crystal & symmetry & system & functional & remark & magnetic moment per atom [Bohr magnetons per atom] \\
\hline
AgCuF3 & P21/c, No. 14 & - & r2SCAN+U+rVV10 & - & 0.00 \\
MnPd3 & Fm-3m, No. 225 & - & r²SCAN & - & 0.00 \\
MgHfCoPt & F-43m, No. 216 & - & r²SCAN & - & 0.00 \\
Ce3Pt8Au & R3m & - & r²SCAN & the magnetic order is undecided & 0.23 \\
FeNi2Pt8 & C2/m & - & r²SCAN & - & 0.73 \\
K5OsO6 & C2/m, No. 12 & - & r²SCAN & - & 0.00 \\
Ti3Co4Zn & R-3m, No. 166 & - & GGA-PBEsol & - & 0.22 \\
TaWIr3Co3 & Amm2 & at 20 GPa & v2-sregTM & - & 0.25 \\
BaFe2SnO6 & P4/mmm & - & GGA-PBEsol & - & 0.64 \\
NaOsBr5 & C2/c, No. 15 & - & r2SCAN+rVV10 & - & 0.00 \\
FeCo3Zn4 & P4/mmm, No. 123 & cell parameters taken from FeCo3Al4 & GGA-PBEsol & - & 0.44 \\
HfSnSe3 & R-3, No. 148 & - & rev-vdW-DF2 & - & 0.00 \\